DFT results

SiGe [P3m1] was studied in LDA, where its unit cell volume equals 167.3 Å³, its number of formula units Z equals 4 and its volume per atom equals 20.91 Å³. SnHf2CGe2 [P3m1] was studied in rev-vdW-DF2, where its cell volume equals 128.2 Å³ and its number of formula units Z equals 1. Ga3Al2P4As [Imm2] was studied in SevenNet-l3i5 (machine-learned potential), where its unit cell volume equals 425.5 Å³ and its number of formula units Z equals 2. Within r2SCAN+rVV10, Zr2BiSb (zirconium bismuth antimonide) [P63/mmc] is found to have a volume of the unit cell (8 atoms) of 204.0 Å³. Within r2SCAN, CuSbF7 [Imma] is found to have a unit cell volume of 564.1 Å³ and a number of atoms in the cell of 36. Ga5B3N6As2 [P3m1] was studied in PBEsol, where its volume of the conventional unit cell (Z = 1) equals 184.9 Å³ and its volume per atom equals 11.55 Å³. Sb11S18 [P1] was studied in r2SCAN+rVV10, where its unit cell volume (Z = 1) equals 736.0 Å³. Within r2SCAN, Pd6Ge2S [P-62m] is found to have a cell volume (9 atoms) of 134.5 Å³. the Zr-Mn compound ZrMn2 [P63/mmc] was studied in r2SCAN, where its volume of the unit cell equals 199.4 Å³, its number of formula units Z equals 4 and its volume per atom equals 16.62 Å³. Within r2SCAN+rVV10, NaBePO4 [Pc] is found to have a volume of the unit cell (42 atoms) of 520.4 Å³ and a volume per atom of 12.39 Å³. Within PET-OMat-S (machine-learned potential), Mg3Hg5Se2Te6 [R3m] is found to have a cell volume V (hexagonal axes) of 1645 Å³ and a number of formula units Z of 3. Within SevenNet-0 (machine-learned potential), the Mg-Pt-In compound MgPt2In [Cmcm] is found to have a unit cell volume (Z = 4) of 273.4 Å³ and a volume per atom of 17.09 Å³. LuBi24Ga7O48 (lutetium bismuth gallium oxide) [Cm] was studied in r2SCANh, where its cell volume (160 atoms) equals 2533 Å³ and its volume per atom equals 15.83 Å³. rock-salt TiN [Fm-3m] was studied in LAK, where its volume of the conventional unit cell equals 78.25 Å³ and its number of atoms in the cell equals 8. Within r2SCAN, MnV4N5 (manganese vanadium nitride) [R3m] is found to have a unit cell volume (hexagonal axes, 60 atoms) of 510.6 Å³ and a volume per atom of 8.510 Å³. the Th-Ni-Pb compound ThNiPb [P-62m] was studied in r2SCAN, where its unit cell volume (9 atoms) equals 204.2 Å³.